Computed values

ordered CaMgTa0.5Nb0.5N3 (No. 5), 1/1 superlattice by HSE → calculated band gap 2.35 eV
ordered Mg0.2Zn0.8S0.2Se0.8 (No. 160), +1.5% isotropic strain within the (10-10) plane by GW (G0W0@r2SCAN) → calculated smallest direct gap 2.669 eV
Al11O15N (No. 8) by r2SCAN+rVV10 → calculated band gap 4.63 eV
ordered In0.4Al0.6P (No. 5), (100) surface, d_slab = 8.9 Å by GGA-PBEsol → calculated smallest direct gap 1.158 eV
Ta3MoGa2C2 (P3m1) by r²SCAN → states at Fermi level with spin-orbit coupling 0.38 per eV per atom
RbGaF3 (No. 2) by PET-MAD-S 1.6 (machine-learned potential) → volume 19.0 Å³ per atom
ZnMnTi(PO4)3 (No. 9), at 300 kelvin by r2SCAN+U → frequency below which heat is carried in 100 nm grains (50%) 123 cm-1, frequency below which heat is carried in 100 nm grains (90%) 435 cm-1
TiZrSb (I4mm) by MACE-MPA-0 (machine-learned potential) → elastic constant C44 73.43 GPa, Poisson's ratio (Hill average) 0.278, longitudinal speed of sound in a polycrystal 5.360 km/s, transverse speed of sound in a polycrystal 2.971 km/s, elastic Debye temperature 362.4 K
Pt2RhSb (No. 123) by r²SCAN → absorption of a small sphere in water (400 to 700 nm) 8.6 μm²/μm³, absorption of a small sphere in water (700 to 1350 nm) 2.1 μm²/μm³
amorphous O-La-Hf (18.2 at.% La and 18.2 at.% Hf, balance O), titanium on the hafnium site (Ti_Hf) by HSE (remark: this method missed its lab check; a learned potential made the glass; only 3 of 6 sites gave a value) → standard deviation over sites of the vertical level above valence band (charge -2 to -1) 0.23 eV
FeCH3PO3·H2O (No. 4) by r2SCAN+rVV10 → elastic constant (C44) 6.3 GPa, elastic constant (C55) 5.7 GPa, elastic constant (C66) 4.5 GPa, elastic constant (C15) -0.6 GPa, elastic constant (C25) -1.5 GPa, elastic constant (C35) -1.4 GPa
Ba(OH)I (Pnma), (001) surface, ending in I over H by r2SCAN+rVV10 → filled surface states above valence top 0.45 eV, empty surface states below conduction bottom 0.19 eV, tensile surface stress averaged over directions 0.2 N/m
YPd6In5 (No. 65) by r²SCAN → width of hyperbolic range 0.00 eV, mean interband ε2 from 800 to 2500 nm 30
CrZrSnO6 (No. 102), at 300 kelvin by r2SCAN+U → lattice thermal conductivity within one 100 nm grain (a) 6.8 W/(m K), lattice thermal conductivity within one 100 nm grain (b) 6.8 W/(m K), lattice thermal conductivity within one 100 nm grain (c) 4.8 W/(m K)
Be3HgS4 (No. 215) by HSE → mean electron mass 0.23 electron masses
CaRuIrGe2 (No. 119) by r²SCAN → states at Fermi level with spin-orbit coupling 0.49 per eV per atom